Calculated properties

Within r2SCAN+rVV10, Pt2RhSe6 in C2/m is found to have a main component V_zz of the EFG tensor at Rh of 3.68 ×10²¹ V/m² and an electric field gradient asymmetry η at the rhodium nucleus of 0.31.
Within r²SCAN, YZrRu6B4 in Pmmm is found to have a main component V_zz of the EFG tensor at Y of 11.0 ×10²¹ V/m², an electric field gradient asymmetry η at the yttrium nucleus of 0.15, a main component V_zz of the EFG tensor at Zr of 4.40 ×10²¹ V/m², an electric field gradient asymmetry η at the zirconium nucleus of 0.72, a size of the Zr NMR quadrupolar coupling C_Q of 18.7 MHz and a highest NQR transition frequency for Zr of 5.19 MHz.
Rb3TlPu2O9 in P-3m1 was studied in r2SCAN+U, where its main component V_zz of the EFG tensor at Tl equals -5.23 ×10²¹ V/m² and its electric field gradient asymmetry η at the thallium nucleus equals 0.00.
Within r²SCAN, Zr3RhIr2Zn3 in P-62m is found to have a main component V_zz of the EFG tensor at Zn of 3.86 ×10²¹ V/m², an electric field gradient asymmetry η at the zinc nucleus of 0.23, a size of the Zn NMR quadrupolar coupling C_Q of 11.4 MHz and a highest NQR transition frequency for Zn of 3.38 MHz.
Within r²SCAN, CePaN2Se in I4mm is found to have a main component V_zz of the EFG tensor at N of 0.89 ×10²¹ V/m², an electric field gradient asymmetry η at the nitrogen nucleus of 0.73, a size of the N NMR quadrupolar coupling C_Q of 0.439 MHz, a highest NQR transition frequency for N of 0.409 MHz, a main component V_zz of the EFG tensor at Se of -2.20 ×10²¹ V/m² and an electric field gradient asymmetry η at the selenium nucleus of 0.00.
Sc4C2BiP in P-6m2 was studied in r²SCAN, where its main component V_zz of the EFG tensor at C equals 0.41 ×10²¹ V/m², its electric field gradient asymmetry η at the carbon nucleus equals 0.00, its main component V_zz of the EFG tensor at Bi equals -89.5 ×10²¹ V/m², its electric field gradient asymmetry η at the bismuth nucleus equals 0.00, its size of the Bi NMR quadrupolar coupling C_Q equals 913 MHz and its highest NQR transition frequency for Bi equals 152 MHz.
Within r²SCAN, Ti4Zn3 in P6/mmm is found to have a main component V_zz of the EFG tensor at Zn of 3.07 ×10²¹ V/m², an electric field gradient asymmetry η at the zinc nucleus of 0.57, a size of the Zn NMR quadrupolar coupling C_Q of 9.06 MHz and a highest NQR transition frequency for Zn of 2.57 MHz.
Within r2SCAN+rVV10, ScIn4I7 in C2/m is found to have a main component V_zz of the EFG tensor at Sc of 2.07 ×10²¹ V/m², an electric field gradient asymmetry η at the scandium nucleus of 0.16, a size of the Sc NMR quadrupolar coupling C_Q of 11.0 MHz and a highest NQR transition frequency for Sc of 2.36 MHz.
Within r²SCAN, LaRh5P3 in Cmcm is found to have a main component V_zz of the EFG tensor at La of 3.68 ×10²¹ V/m², an electric field gradient asymmetry η at the lanthanum nucleus of 0.08, a size of the La NMR quadrupolar coupling C_Q of 18.3 MHz and a highest NQR transition frequency for La of 3.92 MHz.
YRhGa4 in Pmma was studied in r²SCAN, where its main component V_zz of the EFG tensor at Y equals 5.10 ×10²¹ V/m², its electric field gradient asymmetry η at the yttrium nucleus equals 0.65, its main component V_zz of the EFG tensor at Rh equals -3.31 ×10²¹ V/m² and its electric field gradient asymmetry η at the rhodium nucleus equals 0.52.
Within r²SCAN, K6AmO6 in R-3 is found to have a main component V_zz of the EFG tensor at K of -4.72 ×10²¹ V/m², an electric field gradient asymmetry η at the potassium nucleus of 0.93, a size of the K NMR quadrupolar coupling C_Q of 6.89 MHz, a highest NQR transition frequency for K of 3.91 MHz, a main component V_zz of the EFG tensor at O of 5.81 ×10²¹ V/m² and an electric field gradient asymmetry η at the oxygen nucleus of 0.31.
Within r2SCAN+rVV10, CrPoBr in P3m1 is found to have a main component V_zz of the EFG tensor at Br of -2.09 ×10²¹ V/m², an electric field gradient asymmetry η at the bromine nucleus of 0.00, a size of the Br NMR quadrupolar coupling C_Q of 15.6 MHz and a highest NQR transition frequency for Br of 7.80 MHz.
Within r²SCAN, Nd2PdGa12 in P4/nbm is found to have a main component V_zz of the EFG tensor at Pd of 1.25 ×10²¹ V/m², an electric field gradient asymmetry η at the palladium nucleus of 0.00, a size of the Pd NMR quadrupolar coupling C_Q of 20.0 MHz and a highest NQR transition frequency for Pd of 5.99 MHz.
Within r²SCAN, Ti3TaRu2 in P4/mmm is found to have a main component V_zz of the EFG tensor at Ta of 10.6 ×10²¹ V/m², an electric field gradient asymmetry η at the tantalum nucleus of 0.00, a size of the Ta NMR quadrupolar coupling C_Q of 810 MHz, a highest NQR transition frequency for Ta of 173 MHz, a main component V_zz of the EFG tensor at Ru of -0.63 ×10²¹ V/m² and an electric field gradient asymmetry η at the ruthenium nucleus of 0.00.
Within r2SCAN+U+rVV10, Tl3CoCl6 in Cmc2_1 is found to have a main component V_zz of the EFG tensor at Co of -0.96 ×10²¹ V/m², an electric field gradient asymmetry η at the cobalt nucleus of 0.15, a size of the Co NMR quadrupolar coupling C_Q of 9.73 MHz and a highest NQR transition frequency for Co of 2.08 MHz.
ordered Cs2.75Li0.25MnO4 in I-42m was studied in r2SCAN+U, where its main component V_zz of the EFG tensor at Li equals 0.115 ×10²¹ V/m², its electric field gradient asymmetry η at the lithium nucleus equals 0.00, its size of the Li NMR quadrupolar coupling C_Q equals 0.111 MHz, its highest NQR transition frequency for Li equals 0.056 MHz, its main component V_zz of the EFG tensor at Mn equals -0.47 ×10²¹ V/m² and its electric field gradient asymmetry η at the manganese nucleus equals 0.43.
La3MgFe8 in R3m was studied in r²SCAN, where its main component V_zz of the EFG tensor at Mg equals -0.03 ×10²¹ V/m².
CaCo4In6 in I-42m was studied in r²SCAN, where its main component V_zz of the EFG tensor at Ca equals 2.04 ×10²¹ V/m², its electric field gradient asymmetry η at the calcium nucleus equals 0.29, its size of the Ca NMR quadrupolar coupling C_Q equals 2.02 MHz, its highest NQR transition frequency for Ca equals 0.428 MHz, its main component V_zz of the EFG tensor at Co equals -3.09 ×10²¹ V/m² and its electric field gradient asymmetry η at the cobalt nucleus equals 0.79.
LaPd2SnP in P4/nmm was studied in r²SCAN, where its main component V_zz of the EFG tensor at P equals 0.99 ×10²¹ V/m² and its electric field gradient asymmetry η at the phosphorus nucleus equals 0.00.
NaCaMnBr6 in P312 was studied in r2SCAN+U+rVV10, where its main component V_zz of the EFG tensor at Na equals -0.06 ×10²¹ V/m², its electric field gradient asymmetry η at the sodium nucleus equals 0.00, its size of the Na NMR quadrupolar coupling C_Q equals 0.141 MHz, its highest NQR transition frequency for Na equals 0.070 MHz, its main component V_zz of the EFG tensor at Ca equals 0.82 ×10²¹ V/m² and its electric field gradient asymmetry η at the calcium nucleus equals 0.00.
ScTiAg4 in P4/mmm was studied in r²SCAN, where its main component V_zz of the EFG tensor at Sc equals 1.04 ×10²¹ V/m², its electric field gradient asymmetry η at the scandium nucleus equals 0.00, its size of the Sc NMR quadrupolar coupling C_Q equals 5.54 MHz, its highest NQR transition frequency for Sc equals 1.19 MHz, its main component V_zz of the EFG tensor at Ti equals 2.12 ×10²¹ V/m² and its electric field gradient asymmetry η at the titanium nucleus equals 0.00.
SrSnS3 in R-3 was studied in r2SCAN+rVV10, where its main component V_zz of the EFG tensor at S equals -9.96 ×10²¹ V/m², its electric field gradient asymmetry η at the sulfur nucleus equals 0.84, its size of the S NMR quadrupolar coupling C_Q equals 16.7 MHz and its highest NQR transition frequency for S equals 9.29 MHz.
Within r²SCAN, Mn2PdAu2 in C2/m is found to have a main component V_zz of the EFG tensor at Mn of -0.75 ×10²¹ V/m², an electric field gradient asymmetry η at the manganese nucleus of 0.84, a size of the Mn NMR quadrupolar coupling C_Q of 5.98 MHz, a highest NQR transition frequency for Mn of 1.62 MHz, a main component V_zz of the EFG tensor at Pd of 5.85 ×10²¹ V/m² and an electric field gradient asymmetry η at the palladium nucleus of 0.85.
Within r2SCAN+rVV10, InHf2Te4 in P2/m is found to have a main component V_zz of the EFG tensor at In of -3.00 ×10²¹ V/m², an electric field gradient asymmetry η at the indium nucleus of 0.24, a size of the In NMR quadrupolar coupling C_Q of 56.0 MHz and a highest NQR transition frequency for In of 9.29 MHz.